Calculated properties

r2SCAN run on MgCd2ZnS4 in R3m (remark: without LO-TO splitting) finished: maximum zone-center phonon frequency (no LO-TO splitting) = 377 cm^-1